First-principles data

formula & functional & remark & static relative permittivity ε_r \\
\hline
amorphous germanium-selenium-sulfur (34 at.% Ge, 23 at.% Se and 43 at.% S) & r2SCAN meta-GGA & a learned potential made the glass & 7.15 \\